First-principles data

* Mg3Nb2O8 (Cmce), F(O) center, site 16g at 0.24 0.12 0.49, in the growth that favours it most: r2SCAN with HSE06 band edges (remark: further charges may be stable) formation energy with Fermi level at valence band top (charge +1) -2.57 eV, formation energy with Fermi level at valence band top (charge 0) 1.70 eV, formation energy with Fermi level at valence band top (charge -1) 6.45 eV
* Ga4SnSb2Se (I-42m), Vac(Sn) center, in the growth that favours it most: r2SCAN+rVV10 with HSE06 band edges formation energy with Fermi level at valence band top (charge +2) 2.70 eV, formation energy with Fermi level at valence band top (charge 0) 2.21 eV, formation energy with Fermi level at valence band top (charge -1) 2.21 eV, formation energy with Fermi level at valence band top (charge -2) 2.53 eV, formation energy with Fermi level at valence band top (charge -3) 3.63 eV, formation energy with Fermi level at valence band top (charge -4) 4.65 eV